DFT results

Formula; Symmetry; Theory; Result
monoclinic ZrTiSb2O; C2/m; PBEsol; unit cell volume (20 atoms) 414.6 Å³
triclinic LiCa2Mg12Ni4AlO20; P-1; r2SCAN+U+rVV10; "cell volume V (40 atoms) 380.0 Å³; volume per atom 9.500 Å³"
trigonal CMn2; P-3m1; PBEsol; "volume of the unit cell (Z = 1) 28.37 Å³; volume per atom 9.457 Å³"
BaSrZr2O6; I4/mmm; PBEsol; "cell volume 288.6 Å³; number of atoms in the cell 20"
alpha-PbO2-type GeO2; Pbcn; PET-MAD-S 1.6 (machine-learned potential); volume of the conventional unit cell (12 atoms) 109.6 Å³
monoclinic Sr3Ag4Zn2; C2/m; r2SCAN; unit-cell volume (Z = 2) 472.1 Å³
orthorhombic Ag5Au3; Amm2; PBEsol; unit-cell volume (16 atoms) 268.0 Å³
tetragonal NbRuPtIr; P4mm; LDA; unit cell volume (Z = 1) 59.23 Å³